First-principles data

## monoclinic VCo₂Ni₈ in #12
r2SCAN results
ρλ along the worst axis: 18.5 ×10⁻¹⁶ Ω m²
degree of spin polarization of the current: 18 %

## layered LiMoO₂ in #166
r2SCAN results
crystallographic density Dx: 6.29 g/cm³
E_compound − E_competing phases: 103 meV atom⁻¹
cohesive energy per atom: 5.21 eV per atom
density of states at the Fermi level: 0.23 per eV per atom